Formula, Space group, Functional, Result
Hf3Co2Cu, P4/mmm, r2SCAN, site moments (Co) 1.46 μB; site moments (Cu) -0.08 μB
TeSO4, Cc, r2SCAN, vibrational free energy (50 K) 72 meV/atom; vibrational free energy (100 K) 69 meV/atom; vibrational free energy (200 K) 57 meV/atom; vibrational free energy (298 K) 38 meV/atom; vibrational free energy (600 K) -55 meV/atom; vibrational free energy (1000 K) -234 meV/atom
orthorhombic La2IrGe3, "Pmm2, No. 25", r2SCAN, states at the Fermi level 0.50 per eV per atom
orthorhombic CaIn2S4, "Imma, No. 74", r2SCAN, mean Bader charge (Ca) 1.51 e; mean Bader charge (In) 1.43 e; mean Bader charge (S) -1.09 e